Computed values

With HSE06, we obtain for La3 Pd3 Sb4 (No. 220) a calculated band gap of 0.0 eV.

Calculations on the (11-20) surface of La2SbSe (R-3m) (11.1 Å film) with TM yield a calculated band gap of 0.0 eV.

Calculations on C₁₆H₁₄N₂O₄Zn (No. 2) with HSE06 yield a calculated band gap of 4.5 eV.

Calculations on Ge1 O1 Rb1 S1 Se1 Tl1 (No. 12) with HSE06 yield a calculated band gap of 2.8 eV.

Calculations on Cl3 Si1 (No. 148) with r2SCAN+D3(BJ) yield a calculated band gap of 5.5 eV.

Calculations on Ag1 Cl5 Na4 (No. 87) with DD-RSH-CAM with spin-orbit coupling yield a calculated band gap of 6.7 eV.

Calculations on Fe1 Ni2 Rh1 (No. 123) with r2SCAN+SOC yield a calculated band gap of 0.0 eV.

Calculations on C2 Ga1 Ta4 Zn1 (No. 187) with HSE06 yield a calculated band gap of 0.0 eV.

With r2SCAN, we obtain for C3 Hf2 Mn4 Zn3 (No. 63) a calculated band gap of 0.0 eV.

Calculations on zinc-blende beryllium telluride with PBEsol+D3(BJ)+SOC yield a calculated band gap of 1.4 eV. Experiment gives BeTe (F-43m) a band gap of 2.8 eV (zinc blende, 300 K, indirect, optical reflection).

With r2SCAN, we obtain for Y2HfO5 (C2/m) a calculated band gap of 4.7 eV.

With HSE06, we obtain for ordered CdTe₀.₅S₀.₅ (No. 115) a calculated band gap of 1.4 eV.